Crystal & Symmetry & System & Method & Remark & Result \\
\hline
anosovite-type tantalum(V) nitride & - & Co(Ta) defect, site 4c at 0 0.2 0.25, in equilibrium with the phases into which the crystal would decompose & r2SCAN with HSE06 band edges & further charges may be stable & formation energy E_f of the defect with charge +2 for a Fermi level at the top of the valence band 2.32 eV; formation energy E_f of the defect with charge -1 for a Fermi level at the top of the valence band 6.25 eV; formation energy E_f of the defect with charge -2 for a Fermi level at the top of the valence band 7.20 eV; formation energy E_f of the defect with charge -3 for a Fermi level at the top of the valence band 8.53 eV \\
C11H10Cu2I2N2S & P-1, No. 2 & V(Cu) defect, site 2i at 0.43 0.41 0.08, in equilibrium with the phases into which the crystal would decompose & r2SCAN+rVV10 with HSE06 band edges & - & formation energy E_f of the defect with charge 0 for a Fermi level at the top of the valence band 1.60 eV; formation energy E_f of the defect with charge -1 for a Fermi level at the top of the valence band 1.92 eV \\
Bi4V2O11 & P-1, No. 2 & Cl(O) defect, site 2i at 0.02 0.76 0.49, in the growth that favours it most & r2SCAN with HSE06 band edges & further charges may be stable & formation energy E_f of the defect with charge 0 for a Fermi level at the top of the valence band 2.29 eV \\
ZnInGaO4 & R3m & Ti on In's site, in the growth that favours it most & r2SCAN with HSE06 band edges & further charges may be stable & formation energy E_f of the defect with charge +1 for a Fermi level at the top of the valence band -2.21 eV; formation energy E_f of the defect with charge 0 for a Fermi level at the top of the valence band 0.59 eV \\
KNaSmTaO5 & P4/nmm & O vacancy, site 8j at 0.02 0.02 0.67, in the growth that favours it most & r2SCAN with HSE06 band edges & further charges may be stable & formation energy E_f of the defect with charge +2 for a Fermi level at the top of the valence band -6.25 eV; formation energy E_f of the defect with charge +1 for a Fermi level at the top of the valence band -2.47 eV; formation energy E_f of the defect with charge 0 for a Fermi level at the top of the valence band 1.35 eV \\
bismuth thiophosphate & Ibca, No. 73 & O(S) defect, site 16f at 0.24 0.17 0.09, in the growth that favours it most & r2SCAN+rVV10 with HSE06 band edges & - & formation energy E_f of the defect with charge +2 for a Fermi level at the top of the valence band -1.39 eV; formation energy E_f of the defect with charge 0 for a Fermi level at the top of the valence band 0.37 eV; formation energy E_f of the defect with charge -1 for a Fermi level at the top of the valence band 2.97 eV; formation energy E_f of the defect with charge -2 for a Fermi level at the top of the valence band 5.34 eV \\
ordered In0.25Ga0.75Se & P63mc, No. 186 & V(Se) defect, site 2b at 1/3 2/3 0.46, in the growth that favours it most & r2SCAN+rVV10 with HSE06 band edges & further charges may be stable & formation energy E_f of the defect with charge 0 for a Fermi level at the top of the valence band 0.42 eV; formation energy E_f of the defect with charge -1 for a Fermi level at the top of the valence band 1.75 eV \\
tetragonal rutile tin dioxide & - & H(O) defect, in the growth that favours it most & r2SCAN with HSE06 band edges & further charges may be stable & formation energy E_f of the defect with charge +1 for a Fermi level at the top of the valence band -0.79 eV; formation energy E_f of the defect with charge 0 for a Fermi level at the top of the valence band 2.03 eV \\
Bi4SnTe7 & P-3m1, No. 164 & V(Te) defect, site 2d at 1/3 2/3 0.65, in the growth that favours it most & r2SCAN+rVV10 with HSE06 band edges & further charges may be stable & formation energy E_f of the defect with charge 0 for a Fermi level at the top of the valence band 1.32 eV \\
Sc6WO12 & R-3 & interstitial H, in the growth that favours it most & r2SCAN with HSE06 band edges & - & formation energy E_f of the defect with charge +1 for a Fermi level at the top of the valence band -1.95 eV; formation energy E_f of the defect with charge 0 for a Fermi level at the top of the valence band 1.73 eV; formation energy E_f of the defect with charge -1 for a Fermi level at the top of the valence band 5.44 eV \\
AgZn3GaS5 & P1, No. 1 & Ni(Zn) defect, site 1a at 0.01 0.79 0.41, in the growth that favours it most & r2SCAN with HSE06 band edges & further charges may be stable & formation energy E_f of the defect with charge +2 for a Fermi level at the top of the valence band 0.69 eV; formation energy E_f of the defect with charge +1 for a Fermi level at the top of the valence band 0.06 eV; formation energy E_f of the defect with charge 0 for a Fermi level at the top of the valence band 0.37 eV; formation energy E_f of the defect with charge -1 for a Fermi level at the top of the valence band 2.29 eV; formation energy E_f of the defect with charge -2 for a Fermi level at the top of the valence band 5.50 eV \\
BeCdSi2P4 & I-4, No. 82 & O(P) defect, in the growth that favours it most & r2SCAN with HSE06 band edges & further charges may be stable & formation energy E_f of the defect with charge +1 for a Fermi level at the top of the valence band 1.45 eV; formation energy E_f of the defect with charge 0 for a Fermi level at the top of the valence band 2.66 eV; formation energy E_f of the defect with charge -1 for a Fermi level at the top of the valence band 3.76 eV; formation energy E_f of the defect with charge -2 for a Fermi level at the top of the valence band 6.39 eV \\
Ca5Ga6O14 & Cmc21, No. 36 & H(i) defect, in the growth that favours it most & r2SCAN with HSE06 band edges & - & formation energy E_f of the defect with charge +1 for a Fermi level at the top of the valence band -2.45 eV; formation energy E_f of the defect with charge -1 for a Fermi level at the top of the valence band 5.64 eV \\
ordered CdTe0.5Se0.5 & I-42d, No. 122 & In(Cd) defect, in the growth that favours it most & r2SCAN+rVV10 with HSE06 band edges & - & formation energy E_f of the defect with charge +1 for a Fermi level at the top of the valence band -0.95 eV; formation energy E_f of the defect with charge 0 for a Fermi level at the top of the valence band 0.51 eV; formation energy E_f of the defect with charge -1 for a Fermi level at the top of the valence band 2.75 eV \\
iron disilicide & Cmce, No. 64 & Sb(Si) defect, site 16g at 0.13 0.23 0.45, in the growth that favours it most & r2SCAN with HSE06 band edges & further charges may be stable & formation energy E_f of the defect with charge +1 for a Fermi level at the top of the valence band 1.60 eV; formation energy E_f of the defect with charge 0 for a Fermi level at the top of the valence band 2.96 eV \\
BaSr2AlO4F & I4/mcm, No. 140 & V(O) defect, in the growth that favours it most & r2SCAN with HSE06 band edges & - & formation energy E_f of the defect with charge +2 for a Fermi level at the top of the valence band -4.85 eV; formation energy E_f of the defect with charge +1 for a Fermi level at the top of the valence band -2.46 eV; formation energy E_f of the defect with charge 0 for a Fermi level at the top of the valence band 0.89 eV; formation energy E_f of the defect with charge -1 for a Fermi level at the top of the valence band 6.81 eV; formation energy E_f of the defect with charge -2 for a Fermi level at the top of the valence band 13.07 eV; formation energy E_f of the defect with charge -3 for a Fermi level at the top of the valence band 19.41 eV \\
Na14Cd2O9 & P-3, No. 147 & Co(Cd) defect, in the growth that favours it most & r2SCAN with HSE06 band edges & - & formation energy E_f of the defect with charge +2 for a Fermi level at the top of the valence band -2.46 eV; formation energy E_f of the defect with charge +1 for a Fermi level at the top of the valence band -1.78 eV; formation energy E_f of the defect with charge 0 for a Fermi level at the top of the valence band 0.28 eV \\
ordered In0.875Al0.125P & F-43m, No. 216 & Al(In) defect, site 4a at 0 0 0, in the growth that favours it most & r2SCAN+rVV10 with HSE06 band edges & - & formation energy E_f of the defect with charge 0 for a Fermi level at the top of the valence band -0.06 eV \\
In3AsSe3 & Cm, No. 8 & Sb(Se) defect, site 2a at 0.68 0 0.53, in the growth that favours it most & r2SCAN+rVV10 with HSE06 band edges & further charges may be stable & formation energy E_f of the defect with charge +1 for a Fermi level at the top of the valence band 1.57 eV; formation energy E_f of the defect with charge 0 for a Fermi level at the top of the valence band 0.89 eV; formation energy E_f of the defect with charge -1 for a Fermi level at the top of the valence band 1.37 eV \\
AgBi2InS5 & Cmc21, No. 36 & Ni(In) defect, in the growth that favours it most & r2SCAN with HSE06 band edges & - & formation energy E_f of the defect with charge +1 for a Fermi level at the top of the valence band 0.93 eV; formation energy E_f of the defect with charge 0 for a Fermi level at the top of the valence band 1.02 eV; formation energy E_f of the defect with charge -1 for a Fermi level at the top of the valence band 1.34 eV; formation energy E_f of the defect with charge -2 for a Fermi level at the top of the valence band 2.83 eV; formation energy E_f of the defect with charge -3 for a Fermi level at the top of the valence band 4.57 eV \\
LaNbO4 & I41/a & Cl on O's site, in the growth that favours it most & r2SCAN with HSE06 band edges & further charges may be stable & formation energy E_f of the defect with charge 0 for a Fermi level at the top of the valence band 2.17 eV \\
Ti2Ru3As2 & R3m, No. 160 & C(As) defect, site 3a at 0 0 0.25, in the growth that favours it most & r2SCAN with HSE06 band edges & - & formation energy E_f of the defect with charge 0 for a Fermi level at the top of the valence band 3.77 eV; formation energy E_f of the defect with charge -1 for a Fermi level at the top of the valence band 3.78 eV \\
α-BeI2 & Ibam & Be vacancy, in equilibrium with the phases into which the crystal would decompose & r2SCAN+rVV10 with HSE06 band edges & - & formation energy E_f of the defect with charge +2 for a Fermi level at the top of the valence band 3.34 eV; formation energy E_f of the defect with charge +1 for a Fermi level at the top of the valence band 2.92 eV; formation energy E_f of the defect with charge 0 for a Fermi level at the top of the valence band 3.24 eV; formation energy E_f of the defect with charge -1 for a Fermi level at the top of the valence band 4.46 eV; formation energy E_f of the defect with charge -2 for a Fermi level at the top of the valence band 6.76 eV \\
orthorhombic dicalcium germanide & - & V(Ca) defect, site 4c at 0.02 0.25 0.18, in the growth that favours it most & r2SCAN with HSE06 band edges & - & formation energy E_f of the defect with charge 0 for a Fermi level at the top of the valence band 1.80 eV; formation energy E_f of the defect with charge -1 for a Fermi level at the top of the valence band 1.81 eV; formation energy E_f of the defect with charge -2 for a Fermi level at the top of the valence band 1.84 eV \\